DFT results

LuI3O9 (P2_1/c, No. 14) was studied in CHGNet 0.3.0 (machine-learned potential), where its unit cell volume (52 atoms) equals 831.9 Å³.
YCl3 (Pm-3m, No. 221) was studied in r2SCAN, where its conventional cell volume (Z = 1) equals 145.6 Å³ and its volume per atom equals 36.40 Å³.
GdYGaHf3N3 (C2/m, No. 12) was studied in r2SCAN, where its unit cell volume (36 atoms) equals 568.4 Å³.
tetragonal BiOBr was studied in PBE+D3(BJ), where its volume of the unit cell (6 atoms) equals 125.9 Å³.
Within r2SCAN, Ga2Sb2TeS3Se2 (P1, No. 1) is found to have a volume of the unit cell of 295.6 Å³, a number of formula units Z of 1 and a volume per atom of 29.56 Å³.
Within r2SCAN, rock-salt SnS is found to have a conventional cell volume of 196.4 Å³ and a number of atoms in the cell of 8.
Ba2STe (R3m, No. 160) was studied in PBEsol, where its conventional cell volume (hexagonal axes) equals 437.0 Å³ and its number of atoms in the cell equals 12.
Within EAM (force field), WMo5 (Cmmm, No. 65) is found to have a unit cell volume of 188.6 Å³, a number of atoms in the cell of 12 and a volume per atom of 15.71 Å³.
Rb2NpBr4Cl2 (C2/m, No. 12) was studied in r²SCAN+U, where its volume of the conventional unit cell equals 628.0 Å³ and its number of formula units Z equals 2.
Y3AuAl3Si2 (P-62m, No. 189) was studied in PBEsol, where its cell volume V equals 173.7 Å³ and its number of formula units Z equals 1.
Within r2SCAN, Ca2Rh2Zn (C2/c, No. 15) is found to have a volume of the conventional unit cell (20 atoms) of 406.4 Å³.
Within r2SCAN, La2RhIrIn4 (Amm2, No. 38) is found to have a volume of the conventional unit cell (Z = 2) of 372.6 Å³ and a volume per atom of 23.29 Å³.
FeAu2Ni (P4/mmm, No. 123) was studied in EAM (force field) (remark: not the ground state), where its volume of the unit cell (Z = 1) equals 56.48 Å³.
Within r2SCAN, CoPd4Ni2Au (P4mm, No. 99) is found to have a conventional cell volume of 110.4 Å³ and a number of atoms in the cell of 8.
NaCuTe (P4/nmm, No. 129) was studied in r2SCAN, where its unit cell volume (6 atoms) equals 135.2 Å³.
HfPd2Ag (P4/mmm) was studied in PBEsol, where its unit-cell volume equals 65.42 Å³, its number of atoms in the cell equals 4 and its volume per atom equals 16.36 Å³.